Ge2ICl3 in Cm, gap: HSE06, wavelength: 589, thickness: 500
functional: r2SCAN with spin-orbit coupling, by independent particles and with the shift to HSE06's gap
polarization-dependent absorption edge shift including spin-orbit effects: 1.60 eV
maximum theoretical photovoltaic efficiency of a 500 nm thick absorber layer including spin-orbit coupling: 27.1 %
high-frequency dielectric constant in the independent-particle approximation with spin-orbit coupling: 4.60